First-principles data

Crystal & Space group & System & Theory & Result \\
\hline
Dion–Jacobson RbNdTa2O7(100) slab & P4/mmm & top layer RbNdO2, then Ta2O5 and, on the other side, top layer Ta2O5, then RbNdO2 & r2SCAN meta-GGA & average surface energy of the two slab faces 0.80 J m-2; mean tensile surface stress τ (in-plane average) -0.2 N/m \\
MgCo6P4 & P-6m2 & (0001) surface, ending in MgCo3P over Co3P3 and, on the other side, ending in Co3P3 over MgCo3P & r2SCAN meta-GGA & average surface energy of the two slab faces 2.20 J m-2; mean tensile surface stress τ (in-plane average) 0.8 N/m \\
orthorhombic HgCd2O3(011) slab & Imm2 & top layer O, then Cd and, on the other side, top layer Hg, then O & r2SCAN meta-GGA & average surface energy of the two slab faces 0.87 J m-2; mean tensile surface stress τ (in-plane average) -0.8 N/m \\
AgCuGa2O4 & P-6m2 & (10-11) surface, ending in half a plane of Ga over O & r2SCAN meta-GGA & average surface energy of the two slab faces 1.31 J m-2; bulk CBM minus lowest unoccupied surface-state energy 0.33 eV; mean tensile surface stress τ (in-plane average) 0.2 N/m \\
hexagonal Rb2Se2(11-20) slab & P-62m & top layer Rb, then 2 Rb and 6 Se and, on the other side, top layer 2 Rb, then Rb and 6 Se & r2SCAN+rVV10 & average surface energy of the two slab faces 0.28 J m-2; energy of occupied surface states above the valence band maximum 0.18 eV; mean tensile surface stress τ (in-plane average) 0.2 N/m \\
Mn2FeAl & Imm2 & (011) surface, ending in half a plane of Mn over Mn and Fe and, on the other side, ending in half a plane of Mn over Al & r2SCAN meta-GGA & average surface energy of the two slab faces 2.13 J m-2; mean tensile surface stress τ (in-plane average) 1.3 N/m \\
tetragonal Fe2B(100) slab & I4/mcm & top layer B, then Fe and, on the other side, top layer Fe, then Fe & r2SCAN meta-GGA & average surface energy of the two slab faces 3.25 J m-2; mean tensile surface stress τ (in-plane average) 3.4 N/m \\
orthorhombic Ca4ZnGa3(001) slab & Pmm2 & top layer Ca, then Ga, Ga, Ca, Ca and Ga and, on the other side, top layer Ca, then Zn & r2SCAN meta-GGA & average surface energy of the two slab faces 0.53 J m-2; mean tensile surface stress τ (in-plane average) 0.9 N/m \\
kesterite Cu2ZnGeS4(112) slab & I-4 & top layer S (out of 4 S), then Cu2ZnGe and, on the other side, top layer 3 S (out of 4 S), then Cu2ZnGe & r2SCAN meta-GGA & average surface energy of the two slab faces 0.64 J m-2; mean tensile surface stress τ (in-plane average) -0.2 N/m \\
tetragonal CaAu4Al8Si(103) slab & P4mm & top layer half a plane of Al, then Al, Al and Si and, on the other side, top layer half a plane of Al, then Al and Au & r2SCAN meta-GGA & average surface energy of the two slab faces 1.16 J m-2; mean tensile surface stress τ (in-plane average) 0.3 N/m \\
double perovskite Ba2NiOsO6(100) slab & - & top layer Ba2O2, then NiOsO4 and, on the other side, top layer NiOsO4, then Ba2O2 & r2SCAN meta-GGA & average surface energy of the two slab faces 1.21 J m-2; mean tensile surface stress τ (in-plane average) 2.3 N/m \\
rhombohedral Cu3VTeS3(0001) slab & R3m & top layer 3 Cu, then 3 S and, on the other side, top layer V, then Te & r2SCAN meta-GGA & average surface energy of the two slab faces 0.59 J m-2; bulk CBM minus lowest unoccupied surface-state energy 0.92 eV; mean tensile surface stress τ (in-plane average) 0.2 N/m \\
Ba3Se4I2 & C2/c & (11-1) surface, ending in I over Se and, on the other side, ending in I over Ba & r2SCAN+rVV10 & average surface energy of the two slab faces 0.38 J m-2; mean tensile surface stress τ (in-plane average) 0.4 N/m \\
BaBi2S4 & Cmcm & (001) surface, ending in BaS over S and, on the other side, ending in S over Bi & r2SCAN+rVV10 & average surface energy of the two slab faces 0.49 J m-2; mean tensile surface stress τ (in-plane average) -0.4 N/m \\
Cu3SiO4 & I-42m & (114) surface, ending in O over 2 Cu and, on the other side, ending in 2 O over CuSiO & r2SCAN meta-GGA & average surface energy of the two slab faces 0.73 J m-2; mean tensile surface stress τ (in-plane average) 0.3 N/m \\
tetragonal Nb2FeB2(110) slab & P4/mbm & top layer Nb, then 2 Fe and, on the other side, top layer B, then Nb2B2 & r2SCAN meta-GGA & average surface energy of the two slab faces 3.35 J m-2; mean tensile surface stress τ (in-plane average) 3.1 N/m \\
Ag2HgGeTe3S & Cm & (110) surface, ending in half a plane of Te over Hg and, on the other side, ending in half a plane of Te over Ag & r2SCAN+rVV10 & average surface energy of the two slab faces 0.47 J m-2; mean tensile surface stress τ (in-plane average) 0.1 N/m \\